Computed values

r²SCAN+rVV10 gives Cs₂CdBr₂Cl₂ (space group I4/mmm, no. 139) a hole mass (in the ab plane) of 2.8 m_e and a hole mass (along c) of 11 m_e. DFT (r2SCAN) gives BiCrO₄F (space group C2/m, no. 12) a hole mass (at 7° from [101]) of 1.2 m_e, a hole mass (at 12° from [10−1]) of 4.3 m_e and a hole mass (along b) of 8.0 m_e. DFT (r2SCAN) gives Be2(BO3)F (space group R-3c) a hole mass (in the ab plane) of 1.8 m_e and a hole mass (along c) of 5.0 m_e. DFT (r2SCAN) predicts that Mg₂GeO₄ (space group Imma, no. 74) has a hole mass (along a) of 1.9 m_e, a hole mass (along c) of 7.3 m_e and a hole mass (along b) of 13 m_e.